Computed values

## Pd2PtZn5 (I4/mmm)
r2SCAN meta-GGA results
avg. Bader charge (Pd): -0.48 e
avg. Bader charge (Pt): -1.08 e
avg. Bader charge (Zn): 0.41 e

## In<sub>2</sub>Ni<sub>9</sub>Tb (P4/mbm, No. 127)
r2SCAN meta-GGA results
avg. Bader charge (Tb): 1.62 e
avg. Bader charge (Ni): -0.27 e
avg. Bader charge (In): 0.40 e

## Cs<sub>2</sub>F<sub>12</sub>MoV<sub>3</sub> (R-3m, No. 166)
r2SCAN+U results
avg. Bader charge (Cs): 0.95 e
avg. Bader charge (V): 1.81 e
avg. Bader charge (Mo): 2.17 e
avg. Bader charge (F): -0.79 e

## Co<sub>2</sub>HfNi (P4/mmm, No. 123)
r2SCAN meta-GGA results
avg. Bader charge (Hf): 1.53 e
avg. Bader charge (Co): -0.42 e
avg. Bader charge (Ni): -0.70 e

## Ac<sub>2</sub>K<sub>3</sub>Te<sub>6</sub>Y (C2/m, No. 12)
r2SCAN+rVV10 results
avg. Bader charge (K): 0.80 e
avg. Bader charge (Y): 1.90 e
avg. Bader charge (Ac): 1.92 e
avg. Bader charge (Te): -1.35 e

## Cu<sub>4</sub>IrZn<sub>3</sub> (Immm, No. 71)
r2SCAN meta-GGA results
avg. Bader charge (Ir): -0.90 e
avg. Bader charge (Cu): -0.04 e
avg. Bader charge (Zn): 0.36 e

## Ga<sub>2</sub>K<sub>3</sub>Sb<sub>2</sub> (Immm, No. 71)
r2SCAN+rVV10 results
avg. Bader charge (K): 0.75 e
avg. Bader charge (Ga): -0.12 e
avg. Bader charge (Sb): -1.02 e

## Zn4Ga5Al2 (C2/m)
r2SCAN meta-GGA results
avg. Bader charge (Zn): -0.26 e
avg. Bader charge (Ga): -0.11 e
avg. Bader charge (Al): 0.80 e

## HfNb<sub>15</sub> (Pm-3m, No. 221)
r2SCAN meta-GGA results
avg. Bader charge (Hf): 0.68 e
avg. Bader charge (Nb): -0.05 e

## C<sub>7</sub>H<sub>5</sub>ON (P-1, No. 2)
r2SCAN+rVV10 results
avg. Bader charge (C): 0.22 e
avg. Bader charge (H): 0.20 e
avg. Bader charge (O): -1.22 e
avg. Bader charge (N): -1.33 e

## LaSc3Ga4 (Pmma)
r2SCAN meta-GGA results
avg. Bader charge (La): 1.07 e
avg. Bader charge (Sc): 1.37 e
avg. Bader charge (Ga): -1.30 e

## Co<sub>5</sub>Ga<sub>4</sub>Mn (P4/mmm, No. 123)
r2SCAN meta-GGA results
avg. Bader charge (Mn): 0.52 e
avg. Bader charge (Co): -0.34 e
avg. Bader charge (Ga): 0.29 e